{"formula": "(110) rock-salt CaS surface", "sg": "#225", "case": "CaS-terminated, with CaS beneath, from the bulk band edges", "xc": "r2SCAN", "surface ionization energy [eV]": 5.12}
{"formula": "Au(111) on wurtzite-type ZnO(112̄0)", "xc": "r²SCAN+rVV10 with HSE06 band edges", "n-type SBH [eV]": 0.79, "measured": "Au on ZnO: Schottky barrier for electrons = 0.65 eV (300 K, n-type; average where reported values spread)"}
{"formula": "InSbSe", "sg": "#6", "case": "hole-type charge carriers", "xc": "HSE06 + SOC", "S (300 K, doping 1e+18 cm⁻³) [μV/K]": 477, "S (300 K, doping 1e+19 cm⁻³) [μV/K]": 281, "S (300 K, doping 1e+20 cm⁻³) [μV/K]": 108, "S (300 K, doping 1e+21 cm⁻³) [μV/K]": 23}
{"formula": "Rb3Bi2NpSe6", "sg": "C2/m", "xc": "r²SCAN+rVV10", "CBM effective mass [m_e]": 0.67}
{"formula": "Hf₆FePt₂", "sg": "#38", "xc": "r2SCAN", "iron electric field gradient (Vzz) [×10²¹ V/m²]": 4.90, "η of the EFG at Fe": 0.70}
{"formula": "amorphous Hf56Zr39Ti5 oxide", "xc": "r²SCAN+rVV10", "remark": "a learned potential made the glass", "k_min(300 K) in the Cahill-Pohl model [W m-1 K-1]": 0.96, "Cahill-Pohl minimum thermal conductivity at high temperature [W m-1 K-1]": 1.1, "longitudinal sound speed cL [km s⁻¹]": 5.09, "transverse sound velocity vt [km s⁻¹]": 2.62}
{"formula": "HfPd₄In₃", "sg": "#139", "xc": "r2SCAN", "hafnium electric field gradient (Vzz) [×10²¹ V/m²]": 3.44, "η of the EFG at Hf": 0.00, "abs(CQ) for Hf [MHz]": 281, "highest Hf NQR frequency [MHz]": 60.1, "palladium electric field gradient (Vzz) [×10²¹ V/m²]": 3.52, "η of the EFG at Pd": 0.42}
{"formula": "Ba₉Zn₄N", "sg": "#87", "xc": "r2SCAN", "zinc electric field gradient (Vzz) [×10²¹ V/m²]": 1.09, "η of the EFG at Zn": 0.95, "abs(CQ) for Zn [MHz]": 3.21, "highest Zn NQR frequency [MHz]": 0.857, "nitrogen electric field gradient (Vzz) [×10²¹ V/m²]": 0.89, "η of the EFG at N": 0.00}
{"formula": "CsCl-type RuSi", "sg": "#221", "case": "n-type carriers", "xc": "HSE06 + SOC", "max. power factor/τ (T = 300 K) [×10¹⁰ W/(m K² s)]": 6.0, "max. power factor/τ (T = 600 K) [×10¹⁰ W/(m K² s)]": 13, "max. power factor/τ (T = 900 K) [×10¹⁰ W/(m K² s)]": 14}
{"formula": "CuGaCrO4", "sg": "P4122", "xc": "r²SCAN+U", "energy separation to the next valence band of the same spin [eV]": 0.00}
{"formula": "Hf2B2N", "sg": "R-3m", "case": "(01-18) surface", "xc": "PBEsol", "E_surf [J/m^2]": 2.66}
{"formula": "Cs2KFeF6", "sg": "Fm-3m", "xc": "r²SCAN+U shifted to the HSE06 gap", "static refractive index n(0)": 1.51, "ε_inf": 2.29, "RI at 589 nm": 1.52, "Abbe's number": 68, "direct absorption edge (α = 1 μm⁻¹) [eV]": 6.41, "calculated absorption threshold measured from the band-gap energy [eV]": 1.09}
{"formula": "orthorhombic LaScO₃", "sg": "#62", "xc": "r2SCAN", "formation energy per atom [eV/atom]": -3.85}
{"formula": "CsAl(SO4)2", "sg": "P-3m1", "case": "holes", "xc": "r²SCAN + SOC", "max. power factor/τ (T = 300 K) [×10¹⁰ W/(m K² s)]": 28, "max. power factor/τ (T = 600 K) [×10¹⁰ W/(m K² s)]": 32, "max. power factor/τ (T = 900 K) [×10¹⁰ W/(m K² s)]": 32}
{"formula": "ScCuGa2", "sg": "Cmcm", "xc": "r2SCAN", "electron occupation of the 4p subshell per gallium atom": 2.5, "centre of gravity of the occupied Ga 4p states with respect to the Fermi energy [eV]": -3.43}
{"formula": "Pt2SSe3", "sg": "Pm", "case": "sheet, 2 layers", "xc": "r²SCAN+D3(BJ)", "remark": "doubtful", "CBM depth below vacuum [eV]": 4.93}